Simulation summary

According to DFT (r2SCAN), Pt3AgP (C2/m, No. 12) has a stiffness matrix element C44 of 19.5 GPa, a stiffness matrix element C55 of 44.1 GPa, a stiffness matrix element C66 of 2.9 GPa, a stiffness matrix element C15 of -4.1 GPa, a stiffness matrix element C25 of 26.6 GPa and a stiffness matrix element C35 of 4.8 GPa.
According to PET-OMAD-S (machine-learned potential), NbZr2CN2 (Imm2, No. 44) has a Voigt–Reuss–Hill shear modulus of 144.1 GPa, a Hill Young's modulus E_H of 362.4 GPa, a Poisson's ratio (Voigt–Reuss–Hill average) of 0.258, a polycrystalline longitudinal sound velocity of 7.658 km/s, an aggregate shear-wave velocity V_S of 4.377 km/s and an elastic-constant Debye temperature T_D of 639.5 K.